HfCo4Zn (space group F-43m, no. 216) by r2SCAN meta-GGA => reflectance (450 nm) 52 %, reflectance (550 nm) 57 %, reflectance (633 nm) 60 %, reflectance (650 nm) 60 %
Ba2Pt4Sn3Bi (space group P-4m2) by r2SCAN meta-GGA => plasma frequency 3.91 eV, rms Fermi velocity 5.29 ×10⁵ m/s, resistivity times mean free path 18.6 ×10⁻¹⁶ Ω m², lowest plasma frequency 2.31 eV, highest plasma frequency 4.50 eV, resistivity times mean free path along best axis 13.7 ×10⁻¹⁶ Ω m²
RbSrMoF6 (space group Imma) by r²SCAN+U => magnetic moment 0.33 μB/atom
W2RhIr9 (space group P4/mmm) by r2SCAN meta-GGA => formation energy -0.23 eV/atom
SrZnBi2 (space group I4/mmm, no. 139) by Meep, on r²SCAN => wire-grid extinction ratio at 248 nm 25.2 dB, wire-grid transmittance at 248 nm 52 %
CuAu6In (space group Amm2) by r2SCAN meta-GGA => unscreened plasma energy of free electrons 7.35 eV, least unscreened plasma energy over polarisations 7.15 eV, plasmonic quality −ε1/ε2 at 633 nm 1.5, sunlight absorbed by an opaque piece 21 %, daylight through a 10 nm film 40 %, width of hyperbolic range 0.00 eV
Rb2Na2SeTe (space group P4mm), on the lattice of Cs2Na2SeTe by DFT (PBEsol) => lowest optical phonon at the zone centre (negative if imaginary) 44.93 cm⁻¹, mean electronic relative permittivity 4.178, long-wavelength refractive index (mean over directions) 2.044
NbCoRuIn (space group F-43m, no. 216) by r2SCAN meta-GGA => states at the Fermi level 0.42 per eV per atom
WSeS (space group P-3m1, no. 164) by HSE06 + SOC => undoped carriers of each sign (900 K) 3.4e+16 per cm³
Fr2KGdCl6 (space group Fm-3m) by r²SCAN+rVV10 => other spins edge below the valence band top 0.00 eV, other spins edge above the conduction band bottom 0.97 eV
Ir3Ge7 (space group Im-3m, no. 229), electrons as charge carriers by HSE06 + SOC => highest power factor over relaxation time (300 K) 2.7 ×10¹⁰ W/(m K² s), highest power factor over relaxation time (600 K) 8.1 ×10¹⁰ W/(m K² s), highest power factor over relaxation time (900 K) 12 ×10¹⁰ W/(m K² s)
NH4In(HPO3)2 (space group P63mc, no. 186) by r²SCAN and r²SCAN+rVV10 => refractive indices for light polarised (across c) 1.626, refractive indices for light polarised (along c) 1.558
rutile-type ZrO2 (space group P42/mnm) by r²SCAN+rVV10 => density 5.33 g/cm³, energy above competing phases 74 meV/atom, cohesive energy 7.62 eV/atom [expt.: ZrO2 (monoclinic, P21/c): density = 5.83 g/cm³; ZrO2 (phase not stated): cohesive energy = 7.6 eV per atom]
Y6CuAu5 (space group Cmmm, no. 65) by r2SCAN meta-GGA => states at the Fermi level per eV per atom of its element (Y 4d) 0.70, states at the Fermi level per eV per atom of its element (Cu 3d) 0.10, states at the Fermi level per eV per atom of its element (Au 5d) 0.083
LaRuF7 (space group Pna21) by r²SCAN+rVV10 => density 5.11 g/cm³, energy above competing phases 6 meV/atom, cohesive energy 5.00 eV/atom
Hf2CuGe4 (space group Cmcm, no. 63) by r2SCAN meta-GGA => electrons per atom (filled shells, Hf 5d) 3.3, band centre from the Fermi level (filled shells, Hf 5d) -2.85 eV, electrons per atom (filled shells, Cu 3d) 9.7, band centre from the Fermi level (filled shells, Cu 3d) -3.42 eV, electrons per atom (filled shells, Ge 4s) 1.3, band centre from the Fermi level (filled shells, Ge 4s) -8.96 eV
Sc2Mg (space group Cmcm, no. 63) by r2SCAN meta-GGA => nearest neighbours (Sc–Mg) 3.17 Å
Ti4Ru2Fe4Ir2ZnGa3 (space group Fmm2, no. 42) by MACE-MPA-0 (machine-learned potential) => volume 13.5 Å³/atom
CsY2TlSe4 (space group P-6m2, no. 187), +1% axial strain in the [0001] direction by TPSS => volume 31.0 Å³/atom
C15b Laves phase MgCu4Sn, (110) surface plane, terminated by a half-occupied layer of Cu over MgCu2Sn by r2SCAN meta-GGA => outer atoms move out from slab middle (Cu) -0.29 Å
Al4PAs3 (space group Pmn21, no. 31), Zn-on-Al substitution (Zn_Al) (site 3 of 4), 1 out of 16 by HSE06 hybrid DFT (remark: doubtful: it includes the strain energy of another functional's geometry) => substitution energy 1.81 eV
Sc6MoAs2 (space group P-62m) by r2SCAN meta-GGA => wavelength (dip in reflectance) 430 nm, reflectance (dip in reflectance) 38 %
ZrTaNi2 (space group Amm2, no. 38) by r2SCAN meta-GGA => mean Bader charge (Zr) 1.54 e, mean Bader charge (Ta) 1.00 e, mean Bader charge (Ni) -1.27 e
Co2Ni3As2 (space group Ibam, no. 72), (010) surface plane, 11.0 Å thick by DFT (PBEsol) => magnetic moment 0.28 μB/atom